1. OsCrLi$_4$O$_6$ (C2): r2SCAN+U electric field gradient V$_{zz}$ at Cr -0.33 ×10²¹ V/m², Cr quadrupolar asymmetry parameter η$_Q$ 0.24, Cr quadrupolar coupling magnitude 1.20 MHz, highest Cr NQR frequency 0.608 MHz
2. wolframite-type magnesium molybdate (P2/c), holes: r2SCAN+SOC maximum PF/τ at 300 K 23 ×10¹⁰ W/(m K² s), maximum PF/τ at 600 K 38 ×10¹⁰ W/(m K² s), maximum PF/τ at 900 K 40 ×10¹⁰ W/(m K² s)
3. BaTe (P63/mmc), La on Ba's site: r2SCAN+rVV10 with HSE06 band edges (remark: further charges may be stable) unpaired electron number in the q = +1 state 0.00, unpaired electron number in the q = 0 state 1
4. (001)-oriented In$_2$SrSe$_4$ surface (Fddd), a half-occupied layer of Se termination above In, In, 4 Se, In, In, 2 Se, 2 Sr, 2 Se, In, In, 4 Se, In, In, 2 Se and 2 Sr, from the bulk band edges: r2SCAN+rVV10 surface ionization potential (IP) 6.52 eV
5. vanadium tetrafluoride (P2$_1$/c): r2SCAN+U+rVV10 heat of formation -2.98 eV per atom; vs lab value: formation enthalpy = -335.4 kcal/mol (298 K)
6. FeZr$_2$Sb (P2$_1$/m), 121Sb Mössbauer effect: r²SCAN δ(Sb) relative to InSb 2.11 mm/s, quadrupolar coupling constant at the Sb nucleus -1.06 mm/s, electric field gradient V$_{zz}$ at Sb 2.42 ×10²¹ V/m², Sb quadrupolar asymmetry parameter η$_Q$ 0.83
7. CuPd$_6$As (I4/mmm): r²SCAN elastic modulus c$_{11}$ 235 GPa, elastic modulus c$_{12}$ 117 GPa, elastic modulus c$_{13}$ 165 GPa, elastic modulus c$_{33}$ 198 GPa, elastic modulus c$_{44}$ 77.4 GPa, elastic modulus c$_{66}$ 27.3 GPa
8. (001)-oriented Nb$_7$S$_{12}$ surface (C2/m), 3 S termination above 3 Nb: r2SCAN+rVV10 surface energy γ 0.21 J/m^2
9. Zr2IrGa (P21/m): r²SCAN ρλ figure of merit along the worst transport axis 34.3 ×10⁻¹⁶ Ω m²
10. Al$_5$PdZr (P4/mmm): r²SCAN Pd quadrupolar coupling magnitude 39.4 MHz, highest Pd NQR frequency 11.8 MHz
11. Pt$_8$Rh$_3$Ge (P$\bar{3}$m1): r²SCAN computed E$_{gap}$ 0.00 eV
12. InK$_3$P$_2$ (Ibam): r2SCAN+rVV10 energy above the ground-state hull 0.0 meV/atom, cohesive energy of the solid 2.61 eV per atom, mass density 2.64 g/cm3; vs lab value: density = 2.58 g/cm³ (orthorhombic, X-ray density)
13. amorphous Al2SiO5, Y on Al's site, mean over sites: r²SCAN (remark: the same calculation in HSE06 failed its lab check; a learned potential made the glass) trap level E$_t$ − E$_v$ (+/0) -0.16 eV, trap level E$_t$ − E$_v$ (0/−) 4.72 eV
14. TiSi$_2$(021) (Cmcm) grown on La$_2$SiO$_5$(100): r2SCAN+rVV10 shortest distance across the interface 1.77 Å, interface dipole (ID) 2.91 eV
15. TiSi$_2$(001) (Fddd)/PtS$_2$(0001) stack: r2SCAN+rVV10 with HSE06 band edges (remark: this method failed a lab check: a barrier's change between two metals on one substrate) Schottky barrier Φ$_n$ 0.62 eV, Schottky barrier Φ$_p$ 0.58 eV
16. C32H34N2O2S2 (P-1): r2SCANh computed E$_{gap}$ 1.18 eV